DFT results

* PrCuSn in P63/mmc, hexagonal: r²SCAN + SOC (remark: The undoped crystal's own electrons and holes change the coefficient by 10 μV/K or more up to 10²¹ per cm³ at 300 K, up to 10²¹ at 600 K and up to 10²¹ at 900 K, and the second set's often at heavier doping and lower temperature too. Those values, of which some even have their sign reversed, hang on the overlap, and on giving electrons and holes the same relaxation time. r2SCAN can close a real gap. In the DFT code and without spin-orbit coupling, HSE06 gives these bands no gap) undoped Seebeck coefficient (300 K) -6 μV/K, undoped Seebeck coefficient (600 K) -14 μV/K, undoped Seebeck coefficient (900 K) -21 μV/K
* AgHg2AlTe4 in I-42m, tetragonal: HSE06 + SOC undoped Seebeck coefficient (a, 600 K) -457 μV/K, undoped Seebeck coefficient (a, 900 K) -301 μV/K, undoped Seebeck coefficient (c, 600 K) -416 μV/K, undoped Seebeck coefficient (c, 900 K) -268 μV/K
* AgPS in Pnma, orthorhombic: HSE06 + SOC undoped Seebeck coefficient (600 K) -87 μV/K, undoped Seebeck coefficient (900 K) -103 μV/K
* Ge3As2Se6 in R-3m, rhombohedral: HSE06 + SOC undoped Seebeck coefficient (a, 600 K) 35 μV/K, undoped Seebeck coefficient (a, 900 K) 14 μV/K